1. film of bcc Mo(100) on cubic Lu2Ti2O7(100): r²SCAN+rVV10 (remark: this method failed a lab check: work of separation) ideal work of separation (W_sep) 2.19 J/m2
2. R-3m AgScO2(01-12) on P42/mnm SnO2(100), fit 2: r²SCAN+rVV10 ideal work of separation (W_sep) 1.20 J/m2, d_min (film–substrate) 2.07 Å, interfacial dipole -1.48 eV